VInPb$_{2}$O$_{6}$ (P4/mmm) by r2SCAN → volume of the unit cell (Z = 1) 130.7 Å³, volume per atom 13.07 Å³
B2 lead selenide by LDA → unit cell volume 49.40 Å³, number of atoms in the cell 2, volume per atom 24.70 Å³